When Pd3Bi2Se2 in I213 is calculated with DFT-r2SCAN, the Pd-4d N(E$_F$) per eV per Pd atom is 0.13, the Bi-6s N(E$_F$) per eV per Bi atom is 0.021, the Bi-6p N(E$_F$) per eV per Bi atom is 0.42 and the Se-4p N(E$_F$) per eV per Se atom is 0.18. When PtCaAs$_2$O$_8$ in C2/m ((001)-plane biaxial strain: +2%, cell clamped out of plane) is calculated with DFT-PBEsol, the static dielectric constant ε$_0$ is 11.9. We ran DFT-HSE06 on SrHPO4 in P212121 and found that its ΔH$_f$ is -2.48 eV/atom. Experiment gives SrHPO4 (phase not stated) a formation enthalpy of -1821.7 kJ/mol (298 K). We ran DFT-r2SCAN on SnMgCa in P$\bar{6}$2m (at 600 kelvin) and found that its cutoff frequency for 50% of the phonon heat transport is 46 1/cm and its cutoff frequency for 90% of the phonon heat transport is 96 1/cm. When Zn$_3$Au$_4$MgCa$_2$ in P$\bar{4}$m2 is calculated with DFT-r2SCAN, the volume-normalised absorption cross-section of a small spherical particle in water over 400–700 nm is 25 μm²/μm³ and the volume-normalised absorption cross-section of a small spherical particle in water over 700–1350 nm is 2.5 μm²/μm³. When Mg2Pd3Ga in P-3m1 is calculated with DFT-r2SCAN, the minimum Mg–Pd interatomic distance is 2.66 angstrom and the minimum Pd–Ga interatomic distance is 2.69 angstrom. When Ga$_2$KCsBr$_8$ in R$\bar{3}$ is calculated with r2SCAN+rVV10, the gallium 4p occupation number per atom is 1.6, the bromine 4p occupation number per atom is 5.4 and the mean energy of the filled bromine 4p states measured from the valence band edge is -1.08 eV. When Ce$_3$TlRb$_3$Se$_8$ in R$\bar{3}$m is calculated with r2SCAN+rVV10, the degree of spin polarization of the current is -29 %. When AlZnHf in P6$_3$/mmc is calculated with DFT-r2SCAN, the ρλ figure of merit along the worst transport axis is 26.8 ×10⁻¹⁶ Ω m². When Bi$_2$TeO$_6$ in Cmce is calculated with MACE-MPA-0+D3(BJ) (machine-learned potential), the average volume per atom is 13.8 Å3/atom. We ran r2SCAN+rVV10 on BaHCl (barium hydride chloride) in P4/nmm and found that its ΔH$_f$ is -1.92 eV/atom. When Ta6NiAu in Pm-3 is calculated with DFT-r2SCAN, the Ta-5d N(E$_F$) per eV per Ta atom is 1.48, the Ni-3d N(E$_F$) per eV per Ni atom is 0.99 and the Au-5d N(E$_F$) per eV per Au atom is 0.30. When RuK$_3$O$_3$ in Cmcm is calculated with DFT-r2SCAN, the electron density-of-states effective mass is 16 m₀, the N$_c$ at 300 K is 1.7e+21 cm⁻³, the energy distance to the next-lowest conduction band with the same spin orientation is 0.15 eV, the m$_h$* is 18 m₀, the valence band DOS mass is 12 m₀ and the effective valence band density of states (300 K) is 1.1e+21 cm⁻³. We ran r2SCAN+rVV10 on the K(110)–Al-terminated V$_2$AlC(0001) interface and found that its reversible work per unit area to separate the interface into two free surfaces is 0.85 J/m^2, its adhesion work (no more than twice the surface energy of the metal) is 0.26 J/m^2, its contact angle θ is 0 ° and its interface spacing is 3.15 angstrom. We ran r2SCAN+rVV10 on AlSiAsSe in P3m1 and found that its average volume per atom is 24.0 Å3/atom. When Na3Sr2EuBiAs2 in Amm2 is calculated with r2SCAN+rVV10, the energy above the hull (EAH) is 34 meV per atom, the cohesive energy E$_c$ is 3.03 eV/atom, the D$_{calc}$ is 4.95 g/cm³ and the formation energy per atom including spin-orbit coupling is -0.984 eV/atom.